Calculated properties

Compound	Symmetry	System	Method	Remark	Result
magnesium chromate (MgCrO4)	C2/m, No. 12	-	r²SCAN	-	vibrational free energy at 50 K 79 meV per atom; vibrational free energy at 100 K 78 meV per atom; vibrational free energy at 200 K 69 meV per atom; vibrational free energy at 298 K 53 meV per atom; vibrational free energy at 600 K -28 meV per atom; vibrational free energy at 1000 K -188 meV per atom
AuV3O9	C2/c	-	r²SCAN	without LO-TO splitting	ω_max(Γ) 1059 cm-1
Ni14YLa3	R3m, No. 160	-	PBEsol	-	magnetic moment per atom 0.1 μB per atom
Sc2AuZn3	Fmmm	-	r²SCAN	-	V/N 17 Å³/atom
Rb2TeN2	C2/c, No. 15	Si_N center, on 1 of 12 sublattice sites	DSH	doubtful	calculated widest gap in the density of states around EF 2.100 eV
Li3ScO3	R-3	-	r²SCAN+rVV10	-	formation energy -2.7 eV atom⁻¹
LiTl2Cl3	Pnma	-	r²SCAN+rVV10	-	first-neighbor distance r(Li–Cl) 2.35 Å; first-neighbor distance r(Tl–Cl) 3.07 Å
zinc bromide (ZnBr2)	I41/acd, No. 142	Mn_Zn center	r²SCAN+rVV10 with HSE06 band edges	further charges may be stable	number of unpaired electrons (q = +1) 4; number of unpaired electrons (q = 0) 5; number of unpaired electrons (q = -2) 5
Ir3RhY2Ge4	P-4m2, No. 115	-	r²SCAN	-	V/N 18 Å³/atom
CuC2N8·H2O	C2/c, No. 15	-	r²SCAN	-	energy separation to the next valence band of the same spin 0.03 eV
Ta2Cu3Tl3S8	C2, No. 5	S_i center, in the growth limit that most favours this defect	r²SCAN+rVV10 with HSE06 band edges	further charges may be stable	formation energy E_f of the defect with charge +2 for a Fermi level at the top of the valence band 0.59 eV; formation energy E_f of the defect with charge +1 for a Fermi level at the top of the valence band 0.69 eV; formation energy E_f of the defect with charge 0 for a Fermi level at the top of the valence band 0.64 eV; formation energy E_f of the defect with charge -1 for a Fermi level at the top of the valence band 2.87 eV; formation energy E_f of the defect with charge -2 for a Fermi level at the top of the valence band 5.02 eV
Na3WO4Cl	P4/nmm	-	r²SCAN	-	formation energy -2.3 eV atom⁻¹